- iron silicide (Fe4Si) in I4/m: r2SCAN mean interband ε2 from 800 to 2500 nm 32
- Sr2GaSn2 in C2/m: r2SCAN elastic constant (C46) -5.4 GPa